Computed values

We ran r2SCAN meta-GGA on CuZnSb (F-43m) and found that its Sb 5p electron count per atom (filled states) is 4.1 and its DOS-weighted average of E − E$_{F}$ over occupied Sb 5p states is -3.65 eV.
We ran r2SCAN+rVV10 on triclinic Cu$_{3}$AgPO$_{2}$ (P-1) and found that its magnetic moment is 0.00 μB/atom.
We ran r2SCAN+rVV10 on C11b Cr2Al (I4/mmm) (+1% uniaxial strain along [100]) and found that its average DOS within approximately ±0.2 eV of the Fermi level is 0.785 states/eV per atom, its avg. Fermi velocity v$_{F}$ is 2.987 10⁵ m/s, its E$_{strain}$ is 1.212 meV/atom and its σ (uniaxial, tension positive) is 3.052 GPa.
When orthorhombic Sr$_{2}$MnHfS$_{5}$ (Cmc2$_{1}$) is calculated with r2SCAN meta-GGA, the V$_{zz}$ at the Mn nucleus is 5.73 ×10²¹ V/m², the Mn quadrupolar asymmetry parameter η$_{Q}$ is 0.65, the magnitude of C$_{Q}$(Mn) is 45.7 MHz, the Mn NQR frequency ν$_{NQR}$ (highest line) is 12.8 MHz, the V$_{zz}$ at the Hf nucleus is -16.7 ×10²¹ V/m² and the Hf quadrupolar asymmetry parameter η$_{Q}$ is 0.52.
When trigonal Nb$_{3}$TeI$_{7}$ (P3m1) is calculated with r2SCAN + spin-orbit coupling (remark: The undoped crystal's own electrons and holes change the coefficient by 10 μV/K or more up to 10¹⁹ per cm³ at 600 K and up to 10²⁰ at 900 K, and the second set's often at heavier doping and lower temperature too. Those values, of which some even have their sign reversed, hang on the gap, and on giving electrons and holes the same relaxation time. r2SCAN usually makes a gap too narrow. HSE06 gives these bands a gap of 1.08 eV), the S$_{undoped}$(300 K) is -412 μV/K, the S$_{undoped}$(600 K) is -317 μV/K and the S$_{undoped}$(900 K) is -236 μV/K.
We ran r2SCAN meta-GGA on trigonal Hf$_{5}$TaSiC$_{3}$ (P3m1) and found that its volume is 15.9 Å^3/atom.
We ran r2SCAN meta-GGA on Ag2Au3Zn3 (Immm) (remark: metallic, and in good metals electrons carry most of the heat) and found that its B/G is 5.76, its longitudinal sound velocity is 3.46 km/s, its shear-wave speed c$_{s}$ is 1.30 km/s, its Debye velocity is 1.48 km/s, its T$_{D}$ is 174 K and its amorphous limit of the lattice thermal conductivity is 0.53 W/m·K.
When tetragonal MnCr$_{3}$Ga$_{4}$ (P4/mmm) is calculated with rMS-RPBEl, the average DOS within approximately ±0.2 eV of the Fermi level is 0.458 states/eV per atom, the spin polarisation near the Fermi level is -53.20 % and the highest spin moment of any atom is 2.657 μ_B.
We ran r2SCAN meta-GGA on monoclinic Li$_{2}$PbSiSe$_{2}$S$_{2}$ (C2) and found that its average atomic basin volume of lithium from Bader analysis is 3.9 Å3, its average atomic basin volume of lead from Bader analysis is 26.0 Å3, its average atomic basin volume of silicon from Bader analysis is 6.7 Å3, its average atomic basin volume of selenium from Bader analysis is 35.9 Å3 and its average atomic basin volume of sulfur from Bader analysis is 32.4 Å3.
When P4/nmm PbClF(001) on F-43m GaAs(100) is calculated with r2SCAN+rVV10, the separation work is 0.495 J/m^2, the shortest nearest-neighbor distance across the interface is 2.81 Å and the interface dipole is -0.179 eV.
We ran r2SCAN meta-GGA on tetragonal Ta$_{5}$Mn$_{4}$Ni (P4/mmm) (remark: doubtful: two programs disagree under PBEsol) and found that its unit cell dimension c is 15.20 Å and its average distance from the Ni site to its 8 nearest neighbors is 2.652 Å.
We ran r2SCAN meta-GGA on monoclinic Ag$_{2}$HfSiO$_{5}$ (P2$_{1}$/c) and found that its heat of formation is -2.25 eV/atom.
We ran DFT (PBEsol) on orthorhombic ordered ZrGa$_{0.75}$Al$_{0.25}$ (Pmm2) and found that its average DOS within approximately ±0.2 eV of the Fermi level is 0.654 states/eV per atom, its arithmetic mean of the Voigt and Reuss shear moduli is 66.64 GPa, its VRH Young's modulus is 168.8 GPa, its Voigt-Reuss-Hill Poisson ratio ν$_{VRH}$ is 0.266, its v$_{L}$ (polycrystal) is 5.641 km/s and its speed of sound (shear waves, polycrystal) is 3.183 km/s.
We ran r2SCAN meta-GGA on YMoB4 (Pbam) (at 300 K) and found that its 50% thermal conductivity accumulation frequency is 110 cm⁻¹ and its 90% thermal conductivity accumulation frequency is 164 cm⁻¹.
We ran r2SCAN meta-GGA on TiCrGe (I4/mmm) and found that its energy width ΔE of the hyperbolic window is 0.00 eV and its absorptive part ε$_{2}$ of the interband dielectric function averaged from 800 to 2500 nm is 34.
We ran r2SCAN meta-GGA on tetragonal NaMg$_{4}$Pd$_{5}$ (P4/mmm) and found that its unscreened free-carrier plasma energy ħω_p is 5.90 eV, its lowest bare plasma energy over all polarisations is 5.46 eV, its lowest plasmon excitation energy is 6.80 eV, its −Re(ε)/Im(ε) at a wavelength of 633 nm is 0.84, its solar absorptance α$_{s}$ (opaque) is 28 % and its daylight transmittance of a 10 nm film is 36 %.
When Li2RhGa (F-43m) (+2.4% biaxial strain in the (001) plane) is calculated with HSE06 hybrid DFT, the calculated energy band gap is 0.00 eV.
We ran r2SCAN meta-GGA on tetragonal Na$_{4}$UO$_{5}$ (I4/m) (at 600 kelvin) and found that its κ$_{L}$ is 2.4 W/m·K, its κ$_{L}$ (isotopically pure) is 2.4 W/m·K, its lattice thermal conductivity of a polycrystal with 100 nm grains is 2.0 W/m·K, its lattice component of thermal diffusivity is 0.80 mm²/s, its C$_{V}$ per unit volume is 3.04 MJ/(m³ K) and its anharmonic linewidth/frequency (heat-capacity-weighted, %) is 7.9.
When rhombohedral Sc$_{4}$Ru$_{2}$PdGa (R-3m) is calculated with r2SCAN meta-GGA, the Ga 4s electron count per atom (filled states) is 1.2, the DOS-weighted average of E − E$_{F}$ over occupied Ga 4s states is -6.92 eV, the Ga 4p electron count per atom (filled states) is 2.6 and the DOS-weighted average of E − E$_{F}$ over occupied Ga 4p states is -2.52 eV.
When tetragonal Mg$_{2}$NiRh$_{5}$B$_{2}$ (P4/mbm) is calculated with r2SCAN meta-GGA, the V$_{zz}$ at the Mg nucleus is -0.46 ×10²¹ V/m², the Mg quadrupolar asymmetry parameter η$_{Q}$ is 0.12, the magnitude of C$_{Q}$(Mg) is 2.22 MHz, the Mg NQR frequency ν$_{NQR}$ (highest line) is 0.665 MHz, the V$_{zz}$ at the Ni nucleus is 1.89 ×10²¹ V/m² and the Ni quadrupolar asymmetry parameter η$_{Q}$ is 0.00.
When tetragonal LaRhNiSi$_{2}$ (I-4m2) is calculated with PBEsol+DMFT, the maximum dynamically screened moment of a d shell in the paramagnetic state is 0.137 μ_B and the maximum instantaneous local moment of a d shell is 1.179 μ_B.
When PbHClF2 (No. 11) is calculated with r2SCAN meta-GGA, the n-type DOS effective mass is 0.60 m₀, the effective density of states in the conduction band at room temperature is 1.2e+19 per cm³, the energy of the next conduction band above the lowest one is 0.83 eV, the effective mass of holes is 2.6 m₀, the m*$_{DOS}$,h is 13 m₀ and the N$_{v}$ at room temperature is 1.1e+21 per cm³.
When A15 chromium metal is calculated with r2SCAN meta-GGA, the single-axis rms displacement u$_{rms}$ (Cr, 0 K) is 0.037 Å.
When triclinic ordered In$_{0.25}$Al$_{0.5}$Ga$_{0.25}$As$_{0.5}$Sb$_{0.5}$ (P1) is calculated with r2SCAN+D3(BJ) (remark: doubtful: it includes the strain energy of another functional's geometry), the heat of formation is -0.35 eV/atom.
When antisite N on the F sublattice (N$_\text{F}$) in cubic Sr$_{2}$NF (strontium nitride fluoride) (Fd-3m) is calculated with DD-RSH-CAM (remark: further charges may be stable), the (0/−1) thermodynamic transition level above the valence band edge is 1.36 eV, the (0/−1) thermodynamic transition level below the conduction band edge is 1.93 eV, the (−1/−2) thermodynamic transition level above the valence band edge is 2.01 eV and the (−1/−2) thermodynamic transition level below the conduction band edge is 1.29 eV.
We ran r2SCAN+rVV10 on TlCaZnBr5 (C2/c) and found that its band center ε_4p − E$_{VBM}$ of occupied Br states is -1.41 eV.
When TiW4 (C2/m) is calculated with r2SCAN meta-GGA, the magnitude of m$_{s}$(Ti) with SOC is 0.21 μ_B.
We ran r2SCAN meta-GGA on orthorhombic Y$_{2}$Ag (Cmcm) and found that its V$_{zz}$ at the Ag nucleus is -3.35 ×10²¹ V/m² and its Ag quadrupolar asymmetry parameter η$_{Q}$ is 0.11.
We ran r2SCAN+rVV10 on triclinic BOS (P1) and found that its 24 component of the elastic stiffness tensor in Voigt notation is 2.0 GPa, its 25 component of the elastic stiffness tensor in Voigt notation is 0.8 GPa, its 26 component of the elastic stiffness tensor in Voigt notation is -1.2 GPa, its 34 component of the elastic stiffness tensor in Voigt notation is 7.4 GPa, its 35 component of the elastic stiffness tensor in Voigt notation is 0.6 GPa and its 36 component of the elastic stiffness tensor in Voigt notation is -0.5 GPa.
We ran DFT (PBEsol) on trigonal ordered Mg$_{0.25}$Cd$_{0.75}$Se$_{0.25}$Te$_{0.75}$ (P3m1) (remark: without LO-TO splitting) and found that its highest optical phonon frequency at Γ is 262 cm⁻¹.
We ran r2SCAN meta-GGA on triclinic La$_{2}$Si$_{2}$O$_{7}$ (lanthanum disilicate) (P1) (remark: signs depend on the cell's orientation) and found that its r11 (electronic contribution) is 0.18 pm/V, its r21 (electronic contribution) is -0.23 pm/V, its r22 (electronic contribution) is -0.26 pm/V, its r33 (electronic contribution) is 0.12 pm/V, its r51 (electronic contribution) is -0.15 pm/V and its r62 (electronic contribution) is -0.23 pm/V.
We ran r2SCAN meta-GGA on tetragonal CmFePO (P4/nmm) and found that its magnitude of the Cm spin magnetic moment with spin-orbit coupling is 6.11 μ_B and its magnitude of m$_{s}$(Fe) with SOC is 2.50 μ_B.